DFT results

r2SCAN+rVV10 gives AgSbBr4 (space group P2/c, No. 13) a formation energy per atom of -0.6 eV per atom. DFT (PBEsol) gives Mg3GeN (space group Pm-3m, No. 221) a formation energy per atom of -0.5 eV per atom. DFT (r2SCAN) predicts that PtIn2Te4 (space group I4/m) has a formation energy per atom of -0.4 eV per atom. DFT (r2SCAN) predicts that sodium chromium disulfide (space group Fd-3m, No. 227) has a formation energy per atom of -1.2 eV per atom. optB86b-vdW predicts that Rb2PdF6 (space group Fm-3m, No. 225) (remark: doubtful: it includes the strain energy of another functional's geometry) has a formation energy per atom of -2.3 eV per atom. r2SCAN+rVV10 predicts that NaNi2TeO6 (space group C2) has a formation energy per atom of -1.3 eV per atom. DFT (r2SCAN) predicts that Re3BeAlSi4 (space group P4/nmm, No. 129) has a formation energy per atom of -0.4 eV per atom. DFT (PBE) gives NbGa4 (space group P4/nmm, No. 129) a formation energy per atom of -0.2 eV per atom.